{"compound": "InLaPdPt", "space_group": "No. 164", "method": "r2SCAN", "absolute value of eQV_zz/h at the palladium nucleus [MHz]": 58.5, "highest nuclear quadrupole resonance frequency of palladium [MHz]": 17.5}
{"compound": "Bi2F8Zn", "space_group": "No. 12", "method": "r2SCAN", "absolute value of eQV_zz/h at the zinc nucleus [MHz]": 10.3, "highest nuclear quadrupole resonance frequency of zinc [MHz]": 3.07}
{"compound": "Zn2AlTe4", "space_group": "P-42m", "method": "r2SCAN+rVV10", "absolute value of eQV_zz/h at the aluminum nucleus [MHz]": 1.31, "highest nuclear quadrupole resonance frequency of aluminum [MHz]": 0.394, "main component Vzz of the EFG tensor at Te [×10²¹ V/m²]": -9.97, "(Vxx − Vyy)/Vzz at the Te site": 0.71}
{"compound": "Br3INa", "space_group": "No. 2", "method": "r2SCAN+rVV10", "absolute value of eQV_zz/h at the iodine nucleus [MHz]": 2527, "highest nuclear quadrupole resonance frequency of iodine [MHz]": 745}
{"compound": "Ag3MgSc2", "space_group": "No. 123", "method": "r2SCAN", "absolute value of eQV_zz/h at the magnesium nucleus [MHz]": 1.68, "highest nuclear quadrupole resonance frequency of magnesium [MHz]": 0.503}
{"compound": "Br6LiNaNb", "space_group": "No. 163", "method": "r2SCAN+rVV10", "absolute value of eQV_zz/h at the lithium nucleus [MHz]": 0.011, "highest nuclear quadrupole resonance frequency of lithium [MHz]": 0.006, "main component Vzz of the EFG tensor at Nb [×10²¹ V/m²]": 13.3, "(Vxx − Vyy)/Vzz at the Nb site": 0.07, "absolute value of eQV_zz/h at the niobium nucleus [MHz]": 103, "highest nuclear quadrupole resonance frequency of niobium [MHz]": 17.2}
{"compound": "Sr2Pd2Cu15", "space_group": "R-3m", "method": "r2SCAN", "absolute value of eQV_zz/h at the palladium nucleus [MHz]": 64.2, "highest nuclear quadrupole resonance frequency of palladium [MHz]": 19.3}
{"compound": "CsH5K2Zn", "space_group": "No. 140", "method": "r2SCAN", "absolute value of eQV_zz/h at the potassium nucleus [MHz]": 2.13, "highest nuclear quadrupole resonance frequency of potassium [MHz]": 1.07, "main component Vzz of the EFG tensor at Zn [×10²¹ V/m²]": -1.29, "(Vxx − Vyy)/Vzz at the Zn site": 0.00, "absolute value of eQV_zz/h at the zinc nucleus [MHz]": 3.81, "highest nuclear quadrupole resonance frequency of zinc [MHz]": 1.14}
{"compound": "NiSb2Y5", "space_group": "No. 62", "method": "r2SCAN+rVV10", "absolute value of eQV_zz/h at the antimony nucleus [MHz]": 75.1, "highest nuclear quadrupole resonance frequency of antimony [MHz]": 20.6}
{"compound": "CuC10N2H8Br4", "space_group": "No. 2", "method": "r2SCAN+rVV10", "absolute value of eQV_zz/h at the copper nucleus [MHz]": 22.0, "highest nuclear quadrupole resonance frequency of copper [MHz]": 11.2}
{"compound": "Ga3Ge2IrLa3", "space_group": "No. 189", "method": "r2SCAN", "absolute value of eQV_zz/h at the gallium nucleus [MHz]": 41.5, "highest nuclear quadrupole resonance frequency of gallium [MHz]": 20.9, "main component Vzz of the EFG tensor at Ge [×10²¹ V/m²]": -15.4, "(Vxx − Vyy)/Vzz at the Ge site": 0.00, "absolute value of eQV_zz/h at the germanium nucleus [MHz]": 72.9, "highest nuclear quadrupole resonance frequency of germanium [MHz]": 12.2}
{"compound": "AuCaCuP", "space_group": "No. 129", "method": "r2SCAN", "absolute value of eQV_zz/h at the copper nucleus [MHz]": 7.75, "highest nuclear quadrupole resonance frequency of copper [MHz]": 3.88, "main component Vzz of the EFG tensor at P [×10²¹ V/m²]": -0.81, "(Vxx − Vyy)/Vzz at the P site": 0.00}
{"compound": "CuNbS4Ta", "space_group": "No. 156", "method": "r2SCAN+rVV10", "absolute value of eQV_zz/h at the tantalum nucleus [MHz]": 829, "highest nuclear quadrupole resonance frequency of tantalum [MHz]": 178, "main component Vzz of the EFG tensor at Nb [×10²¹ V/m²]": -1.23, "(Vxx − Vyy)/Vzz at the Nb site": 0.00, "absolute value of eQV_zz/h at the niobium nucleus [MHz]": 9.55, "highest nuclear quadrupole resonance frequency of niobium [MHz]": 1.59}
{"compound": "LaPd2Si", "space_group": "No. 62", "method": "r2SCAN", "absolute value of eQV_zz/h at the palladium nucleus [MHz]": 149, "highest nuclear quadrupole resonance frequency of palladium [MHz]": 39.5, "main component Vzz of the EFG tensor at Si [×10²¹ V/m²]": 2.12, "(Vxx − Vyy)/Vzz at the Si site": 0.86}
{"compound": "Co2Fe8Ni", "space_group": "No. 12", "method": "r2SCAN", "absolute value of eQV_zz/h at the nickel nucleus [MHz]": 5.08, "highest nuclear quadrupole resonance frequency of nickel [MHz]": 2.72}
{"compound": "BaCoPuSe3", "space_group": "No. 63", "method": "r2SCAN+rVV10", "absolute value of eQV_zz/h at the cobalt nucleus [MHz]": 23.7, "highest nuclear quadrupole resonance frequency of cobalt [MHz]": 5.05}
{"compound": "Al4Fe7Ge6", "space_group": "No. 229", "method": "r2SCAN", "absolute value of eQV_zz/h at the germanium nucleus [MHz]": 38.3, "highest nuclear quadrupole resonance frequency of germanium [MHz]": 6.38}
{"compound": "BiCsGeTe3", "space_group": "No. 11", "method": "r2SCAN+rVV10", "absolute value of eQV_zz/h at the bismuth nucleus [MHz]": 59.3, "highest nuclear quadrupole resonance frequency of bismuth [MHz]": 9.28, "main component Vzz of the EFG tensor at Ge [×10²¹ V/m²]": -7.42, "(Vxx − Vyy)/Vzz at the Ge site": 0.26, "absolute value of eQV_zz/h at the germanium nucleus [MHz]": 35.2, "highest nuclear quadrupole resonance frequency of germanium [MHz]": 5.83}
{"compound": "BaSrBiO4", "space_group": "I4mm", "method": "r2SCAN", "absolute value of eQV_zz/h at the strontium nucleus [MHz]": 52.2, "highest nuclear quadrupole resonance frequency of strontium [MHz]": 8.70, "main component Vzz of the EFG tensor at Bi [×10²¹ V/m²]": -10.6, "(Vxx − Vyy)/Vzz at the Bi site": 0.00, "absolute value of eQV_zz/h at the bismuth nucleus [MHz]": 109, "highest nuclear quadrupole resonance frequency of bismuth [MHz]": 18.1}
{"compound": "CoIn2LaTe", "space_group": "No. 123", "method": "r2SCAN+rVV10", "absolute value of eQV_zz/h at the cobalt nucleus [MHz]": 137, "highest nuclear quadrupole resonance frequency of cobalt [MHz]": 29.4, "main component Vzz of the EFG tensor at In [×10²¹ V/m²]": -44.1, "(Vxx − Vyy)/Vzz at the In site": 0.00, "absolute value of eQV_zz/h at the indium nucleus [MHz]": 824, "highest nuclear quadrupole resonance frequency of indium [MHz]": 137}
{"compound": "Ge6Mn6Sc", "space_group": "No. 191", "method": "r2SCAN", "absolute value of eQV_zz/h at the manganese nucleus [MHz]": 38.8, "highest nuclear quadrupole resonance frequency of manganese [MHz]": 10.9}
{"compound": "C8H14ClN3O4S", "space_group": "No. 4", "method": "r2SCAN+rVV10", "absolute value of eQV_zz/h at the chlorine nucleus [MHz]": 6.09, "highest nuclear quadrupole resonance frequency of chlorine [MHz]": 3.12}
{"compound": "GeLaPd4", "space_group": "No. 65", "method": "r2SCAN", "absolute value of eQV_zz/h at the germanium nucleus [MHz]": 20.0, "highest nuclear quadrupole resonance frequency of germanium [MHz]": 3.30}
{"compound": "AtCa2N", "space_group": "No. 166", "method": "r2SCAN", "absolute value of eQV_zz/h at the nitrogen nucleus [MHz]": 0.336, "highest nuclear quadrupole resonance frequency of nitrogen [MHz]": 0.252, "main component Vzz of the EFG tensor at At [×10²¹ V/m²]": 58.5, "(Vxx − Vyy)/Vzz at the At site": 0.00}
{"compound": "CaRuSi3", "space_group": "No. 107", "method": "r2SCAN", "absolute value of eQV_zz/h at the ruthenium nucleus [MHz]": 39.6, "highest nuclear quadrupole resonance frequency of ruthenium [MHz]": 11.9}
{"compound": "EuGa2Al2", "space_group": "I4/mmm", "method": "r2SCAN", "absolute value of eQV_zz/h at the gallium nucleus [MHz]": 3.71, "highest nuclear quadrupole resonance frequency of gallium [MHz]": 1.85, "main component Vzz of the EFG tensor at Al [×10²¹ V/m²]": -1.52, "(Vxx − Vyy)/Vzz at the Al site": 0.00, "absolute value of eQV_zz/h at the aluminum nucleus [MHz]": 5.39, "highest nuclear quadrupole resonance frequency of aluminum [MHz]": 1.62}
{"compound": "C24H16Cl2CuN2O4", "space_group": "No. 2", "method": "r2SCAN+rVV10", "absolute value of eQV_zz/h at the copper nucleus [MHz]": 24.9, "highest nuclear quadrupole resonance frequency of copper [MHz]": 12.5, "main component Vzz of the EFG tensor at Cl [×10²¹ V/m²]": 34.1, "(Vxx − Vyy)/Vzz at the Cl site": 0.12, "absolute value of eQV_zz/h at the chlorine nucleus [MHz]": 67.3, "highest nuclear quadrupole resonance frequency of chlorine [MHz]": 33.7}
{"compound": "Zr3N2S", "space_group": "P63/mmc", "method": "r2SCAN", "absolute value of eQV_zz/h at the sulfur nucleus [MHz]": 7.60, "highest nuclear quadrupole resonance frequency of sulfur [MHz]": 3.80}
{"compound": "GeO4Ti", "space_group": "No. 14", "method": "r2SCAN", "absolute value of eQV_zz/h at the germanium nucleus [MHz]": 11.3, "highest nuclear quadrupole resonance frequency of germanium [MHz]": 1.87}
{"compound": "BaCaCuSi3", "space_group": "No. 69", "method": "r2SCAN", "absolute value of eQV_zz/h at the calcium nucleus [MHz]": 0.477, "highest nuclear quadrupole resonance frequency of calcium [MHz]": 0.102, "main component Vzz of the EFG tensor at Cu [×10²¹ V/m²]": 6.39, "(Vxx − Vyy)/Vzz at the Cu site": 0.16, "absolute value of eQV_zz/h at the copper nucleus [MHz]": 34.0, "highest nuclear quadrupole resonance frequency of copper [MHz]": 17.1}
{"compound": "CNiSc2Zn", "space_group": "No. 123", "method": "r2SCAN", "absolute value of eQV_zz/h at the nickel nucleus [MHz]": 19.1, "highest nuclear quadrupole resonance frequency of nickel [MHz]": 9.55, "main component Vzz of the EFG tensor at Zn [×10²¹ V/m²]": -3.16, "(Vxx − Vyy)/Vzz at the Zn site": 0.00, "absolute value of eQV_zz/h at the zinc nucleus [MHz]": 9.33, "highest nuclear quadrupole resonance frequency of zinc [MHz]": 2.80}
{"compound": "Ga3MoTi5", "space_group": "No. 193", "method": "r2SCAN", "absolute value of eQV_zz/h at the gallium nucleus [MHz]": 8.93, "highest nuclear quadrupole resonance frequency of gallium [MHz]": 4.90}